First-principles data

intermetallic Ti$_4$PdCu [P4/mmm] by r²SCAN => CIELAB lightness 83, redness (a*) -2, CIELAB b* (+ yellow, − blue) 5, chroma (C*$_{ab}$) 5
actinium silver osmium oxide Ac$_2$AgOsO$_8$ [P$\bar{1}$] by r²SCAN => CIELAB lightness 65, redness (a*) -2, CIELAB b* (+ yellow, − blue) -1, chroma (C*$_{ab}$) 2
Ta4W3Mn [P4/mmm] by r²SCAN => CIELAB lightness 77, redness (a*) 1, CIELAB b* (+ yellow, − blue) 0.00, chroma (C*$_{ab}$) 1
intermetallic Ag$_2$GaSn [P4/mmm] by r²SCAN => CIELAB lightness 88, redness (a*) 1, CIELAB b* (+ yellow, − blue) 1, chroma (C*$_{ab}$) 1
titanium tungsten carbide Ti$_5$WC$_5$ [C2/m] by r²SCAN => CIELAB lightness 74, redness (a*) 5, CIELAB b* (+ yellow, − blue) 5, chroma (C*$_{ab}$) 6
strontium iridium silicide SrIr$_4$Si$_2$ [P4$_2$/mnm] by r²SCAN => CIELAB lightness 77, redness (a*) 2, CIELAB b* (+ yellow, − blue) -5, chroma (C*$_{ab}$) 5
actinium ruthenium silicide AcRu$_2$Si$_2$ [I4/mmm] by r²SCAN => CIELAB lightness 73, redness (a*) -5, CIELAB b* (+ yellow, − blue) 8, chroma (C*$_{ab}$) 9
Hf$_2$Te$_3$Se [P$\bar{3}$m1] by r2SCAN+rVV10 => CIELAB lightness 70, redness (a*) -5, CIELAB b* (+ yellow, − blue) 15, chroma (C*$_{ab}$) 16
InZrS2 [R-3m] by r2SCAN+rVV10 => CIELAB lightness 65, redness (a*) 11, CIELAB b* (+ yellow, − blue) -13, chroma (C*$_{ab}$) 17
Ga3Bi [P4mm] by r²SCAN => CIELAB lightness 91, redness (a*) -3, CIELAB b* (+ yellow, − blue) 0.00, chroma (C*$_{ab}$) 3
lanthanum yttrium carbide La$_2$YC$_6$ [C2/m] by r²SCAN => CIELAB lightness 87, redness (a*) -2, CIELAB b* (+ yellow, − blue) 53, chroma (C*$_{ab}$) 53
ZrIn2 [Cmmm] by r²SCAN => CIELAB lightness 79, redness (a*) 0.00, CIELAB b* (+ yellow, − blue) 0.00, chroma (C*$_{ab}$) 0.00
SrNiSb [P63/mmc] by r2SCAN+rVV10 => CIELAB lightness 72, redness (a*) -7, CIELAB b* (+ yellow, − blue) 20, chroma (C*$_{ab}$) 21
intermetallic Ti$_2$Ir$_3$Al$_2$ [R$\bar{3}$m] by r²SCAN => CIELAB lightness 74, redness (a*) 2, CIELAB b* (+ yellow, − blue) -1, chroma (C*$_{ab}$) 2
intermetallic Ba$_4$Pt$_3$Cu [Pmm2] by r²SCAN => CIELAB lightness 71, redness (a*) -3, CIELAB b* (+ yellow, − blue) 0.00, chroma (C*$_{ab}$) 3
lanthanum indium silicide La$_2$In$_3$Si$_2$ [C2/m] by r²SCAN => CIELAB lightness 81, redness (a*) 0.00, CIELAB b* (+ yellow, − blue) 2, chroma (C*$_{ab}$) 2